{"formula": "cubic TaOsIrBe", "sg": "F4̄3m", "xc": "DFT (r2SCAN)", "cell volume [Å³]": 222.6, "number of formula units Z": 4}
{"formula": "orthorhombic BeSiAs₂", "sg": "Pmc2₁", "xc": "DFT (r2SCAN)", "cell volume (Z = 2) [Å³]": 151.3}
{"formula": "tetragonal NbPd₂", "sg": "I4/mmm", "xc": "DFT (r2SCAN)", "cell volume [Å³]": 95.41, "number of atoms in the cell": 6}
{"formula": "BaMn2Al2", "sg": "I4/mmm", "xc": "DFT (r2SCAN)", "cell volume (10 atoms) [Å³]": 241.6, "volume per atom [Å³]": 24.16}
{"formula": "tetragonal RaPb₄WO₈", "sg": "I4̄", "xc": "DFT (r2SCAN)", "cell volume (28 atoms) [Å³]": 580.7}
{"formula": "orthorhombic RbGeCl₃ (rubidium germanium chloride)", "sg": "Pna2₁", "xc": "DFT (r2SCAN)", "cell volume [Å³]": 634.2, "number of formula units Z": 4}
{"formula": "β-tin nitride", "sg": "P6₃/m", "xc": "PBE+D3", "cell volume (14 atoms) [Å³]": 241.0}
{"formula": "triclinic IrSBr₅", "sg": "P1̄", "xc": "r²SCAN+rVV10", "cell volume (Z = 2) [Å³]": 408.9}
{"formula": "InSb-IV", "sg": "Cmcm", "xc": "r²SCAN+rVV10", "cell volume [Å³]": 670.1, "number of atoms in the cell": 24}
{"formula": "hexagonal ScAl₂", "sg": "P6/mmm", "xc": "DFT (r2SCAN)", "cell volume [Å³]": 54.77, "number of atoms in the cell": 3}
{"formula": "monoclinic ordered In₀.₅Al₀.₂₅Ga₀.₂₅Sb₀.₇₅As₀.₂₅", "sg": "Cm", "xc": "PET-OMat-S (machine-learned potential)", "cell volume [Å³]": 502.6, "number of atoms in the cell": 16}
{"formula": "TiNbRu3Al", "sg": "Amm2", "xc": "PET-MAD-S 1.6 (machine-learned potential)", "cell volume [Å³]": 176.0, "number of atoms in the cell": 12, "volume per atom [Å³]": 14.67}
{"formula": "LuInSe2", "sg": "R3m", "xc": "N12", "cell volume (hexagonal axes, 12 atoms) [Å³]": 321.2}
{"formula": "MoFe2Al", "sg": "Fm-3m", "xc": "SevenNet-0 (machine-learned potential)", "remark": "not the ground state", "cell volume [Å³]": 200.3, "number of formula units Z": 4}
{"formula": "tetragonal InAlSb₂", "sg": "P4̄m2", "xc": "LAK", "cell volume [Å³]": 271.7, "number of formula units Z": 2}
{"formula": "Ta2NbC3", "sg": "P-3m1", "xc": "PET-OMat-S (machine-learned potential)", "cell volume [Å³]": 67.79, "number of formula units Z": 1, "volume per atom [Å³]": 11.30}
{"formula": "orthorhombic LiSrIn₄", "sg": "Cmcm", "xc": "DFT (r2SCAN)", "cell volume (24 atoms) [Å³]": 613.4, "volume per atom [Å³]": 25.56}
{"formula": "rutile manganese(II) fluoride", "xc": "DFT (r2SCAN)", "cell volume [Å³]": 78.36, "number of atoms in the cell": 6}
{"formula": "orthorhombic BaEu₂Mn₂O₇", "sg": "Cmcm", "xc": "r²SCAN+U", "cell volume [Å³]": 609.6, "number of formula units Z": 4}
{"formula": "triclinic Co₂NiPd₂Al₅", "sg": "P1̄", "xc": "DFT (PBEsol)", "cell volume (Z = 2) [Å³]": 250.9}
{"formula": "cubic NiPt(CN)₆ (nickel hexacyanoplatinate)", "sg": "Fm3̄m", "xc": "DFT (r2SCAN)", "cell volume (56 atoms) [Å³]": 1126}
{"formula": "MgPtIn", "sg": "F-43m", "xc": "DFT (r2SCAN)", "cell volume (12 atoms) [Å³]": 252.4}
{"formula": "orthorhombic ZrNiAg₂", "sg": "Pmmn", "xc": "DFT (r2SCAN)", "cell volume [Å³]": 272.6, "number of formula units Z": 4}
{"formula": "hexagonal Nd₃MnAlS₇", "sg": "P6₃", "xc": "DFT (r2SCAN)", "cell volume (24 atoms) [Å³]": 533.3, "volume per atom [Å³]": 22.22}